{"compound": "ZnNiPt2O6", "space_group": "Cmmm", "system": "at 300 K", "method": "r2SCAN+U", "lattice component of thermal conductivity (κl) [W/(m·K)]": 26, "kL (no isotope scattering) [W/(m·K)]": 27, "lattice thermal conductivity at a crystallite size of 100 nm [W/(m·K)]": 12, "thermal diffusivity of the lattice [mm²/s]": 9.3, "isochoric volumetric heat capacity [MJ/(m³ K)]": 2.81, "heat-capacity-weighted relative anharmonic linewidth (% of phonon frequency)": 1.1}
{"compound": "Ni3Pt", "space_group": "Pnma", "method": "r²SCAN", "μ0M [T]": 0.64, "spin polarization at the Fermi level [%]": -57, "observed": "Ni0.75Pt0.25 (alloy): saturation moment per atom 0.44 μB"}
{"compound": "HoCo3B2", "space_group": "P6/mmm", "method": "LDA+U", "remark": "doubtful", "DOS near EF (about ±0.2 eV) [states/eV per atom]": 0.553, "spin polarisation near the Fermi level [%]": -6.39}
{"compound": "KSb2(PO4)(SO4)2", "space_group": "P-1", "system": "valence-band holes", "method": "r2SCAN with spin–orbit coupling", "remark": "The holes are so heavy that they may hop rather than move in bands, which the calculation assumes", "thermopower at 600 K for a doping level of 1e+18 cm⁻³ [uV/K]": 758, "thermopower at 600 K for a doping level of 1e+19 cm⁻³ [uV/K]": 560, "thermopower at 600 K for a doping level of 1e+20 cm⁻³ [uV/K]": 361, "thermopower at 600 K for a doping level of 1e+21 cm⁻³ [uV/K]": 160}
{"compound": "La4SnSe3", "space_group": "I4/mmm", "system": "-1.5% uniaxial strain along [110]", "method": "PET-OMat-S (machine-learned potential)", "energy relative to the unstrained structure [meV/atom]": 1.259, "uniaxial normal stress (compression negative) [GPa]": -0.887}
{"compound": "CsCd(CO3)2", "space_group": "C2/c", "method": "r²SCAN", "theoretical E_gap [eV]": 0.00}
{"compound": "ScZrSnC", "space_group": "P63mc", "method": "PBEsol with spin–orbit coupling", "TCR at 300 K [% per K]": 0.41, "electrical resistivity at 77 K [μΩ cm]": 1.7, "electrical resistivity ρ at 300 K of a 8 nm wire oriented along the most favourable of the three axes [μΩ cm]": 22, "300 K current-weighted mean free path of conduction electrons [nm]": 15, "Drude scattering time τ at 300 K [fs]": 25, "Wiedemann–Franz estimate of κe at T = 300 K [W/(m·K)]": 48}
{"compound": "film of CoGa on CdZnTe2(001)", "method": "r2SCAN with HSE06 band edges", "remark": "this method failed a lab check: a barrier's change between two contacts on one III–V crystal; this method failed a lab check: a barrier's change between two nitrides or other such compounds on Si or Ge", "barrier height ΦBn [eV]": 0.39, "barrier height ΦBp [eV]": 1.09}